Simulation summary

compound; space group; theory; net magnetic moment [μB per atom]
Ba₂YMn₂F₁₁; P3₂; r²SCAN+U; 0.00
RaNp2F11; Ibam; r²SCAN+U; 0.36
Fe₇Al₂; P3̄m1; PBEsol+SOC; 1.69
PbPtCrO₆; P3̄1c; r²SCAN; 0.00
NH₄V₃O₇; P1̄; r²SCAN+U+rVV10; 0.13
GdZn₂SiGe; P4/nmm; PBEsol; 1.39
Ti₃CoC₄; Cmmm; r²SCAN; 0.00
pyrite-type CdSe₂; Pa3̄; HSEsol; 0.00